Calculated properties

tetragonal Dy2O2Pb in I4/mmm by r2SCAN => unit-cell volume 204.7 Å³, number of formula units Z 2
YBiMgSe4 in P2/m by r2SCAN+rVV10 => unit-cell volume (7 atoms) 182.7 Å³
orthorhombic B4N3Sb in Amm2 by rVV10 => unit-cell volume 491.7 Å³, number of atoms in the cell 32, volume per atom 15.37 Å³
tetragonal Bi3O2Sr7 in I4/mmm by MACE-MPA-0 (machine-learned potential) => unit-cell volume (24 atoms) 742.5 Å³
monoclinic CeSb2Se6Tl2 in C2/m by r2SCAN+rVV10 => unit-cell volume (Z = 2) 675.6 Å³, volume per atom 30.71 Å³
LiGaC in P63/mmc by MACE-MPA-0 (machine-learned potential) => unit-cell volume 77.30 Å³, number of formula units Z 2, volume per atom 12.88 Å³
tetragonal As2CaNi2 in I4/mmm by PBEsol => unit-cell volume (Z = 2) 160.4 Å³
trigonal AlErO6W in P312 by r2SCAN => unit-cell volume 103.9 Å³, number of formula units Z 1
tetragonal CdCuP4Si2 in I-4 by r2SCAN+D3(BJ) => unit-cell volume 306.4 Å³, number of formula units Z 2
cubic Fe3NiO4 in Pm-3m by PBE => unit-cell volume 79.13 Å³, number of formula units Z 1
triclinic As3GaIn5PSb2 in P1 by MACE-MPA-0+D3(BJ) (machine-learned potential) => unit-cell volume (12 atoms) 349.0 Å³
Ag3BiS2Te2 in C2 by PET-OMat-S (machine-learned potential) => unit-cell volume 476.9 Å³, number of atoms in the cell 16, volume per atom 29.81 Å³
HfZr3N4 in Pmmm by PET-OMAD-S (machine-learned potential) => unit-cell volume 93.39 Å³, number of formula units Z 1
triclinic AgCuIn2Se2Te2 in P1 by r2SCAN => unit-cell volume (8 atoms) 232.6 Å³
cubic Co7Fe in Im-3m by r2SCAN => unit-cell volume (16 atoms) 177.0 Å³
trigonal Al3N2Sb in P3m1 by PBEsol => unit-cell volume 90.31 Å³, number of atoms in the cell 6